{"compound": "Mg3SnSTeSe2", "space_group": "Cm", "method": "PET-MAD-S 1.6 (machine-learned potential)", "unit cell volume [Å³]": 371.0, "number of atoms in the cell": 16}
{"compound": "CsFe(CN)3", "space_group": "Fm-3m", "method": "r²SCAN+rVV10", "cell volume V [Å³]": 1091, "number of atoms in the cell": 64}
{"compound": "Si2O3S2", "space_group": "C2/c", "method": "r2SCAN meta-GGA", "conventional cell volume [Å³]": 488.6, "number of atoms in the cell": 28, "volume per atom [Å³]": 17.45}
{"compound": "In3Al2GaAs3Sb3", "space_group": "P31m", "method": "DFT (PBEsol)", "volume of the conventional unit cell [Å³]": 343.2, "number of atoms in the cell": 12}